Calculated properties

| Compound | Symmetry | Theory | Remark | Result |
|---|---|---|---|---|
| O$_{7}$P$_{2}$Sb | P2$_{1}$ | r2SCAN | - | number of 5s electrons per antimony atom in filled states 1.3; centre of gravity of the occupied Sb 5s states with respect to the top of the valence band -7.79 eV; number of 5p electrons per antimony atom in filled states 1.2; centre of gravity of the occupied Sb 5p states with respect to the top of the valence band -7.99 eV; number of 3p electrons per phosphorus atom in filled states 1.0; centre of gravity of the occupied P 3p states with respect to the top of the valence band -7.45 eV |
| AuPtZr$_{2}$ | P2$_{1}$/m | r2SCAN | - | free-carrier plasma frequency 3.71 eV; Fermi-surface rms average of v$_{F}$ 4.04 ×10⁵ m/s; bulk resistivity × electron mean free path 15.7 ×10⁻¹⁶ Ω m²; minimum plasma energy ħω_p 2.70 eV; highest plasma frequency ω$_{p}$ in any direction 4.41 eV; ρλ product along the best axis 11.6 ×10⁻¹⁶ Ω m² |
| AsISe | P2$_{1}$/c | revPBE | it relaxed far from the starting structure | formation energy from the elements -0.16 eV/atom |
| CdCu$_{2}$GeS$_{2}$Se$_{2}$ | C2 | r2SCAN | - | C$_{44}$ 38.4 GPa; C$_{55}$ 23.4 GPa; C$_{66}$ 38.8 GPa; C$_{15}$ -11.7 GPa; C$_{25}$ -0.8 GPa; C$_{35}$ 7.4 GPa |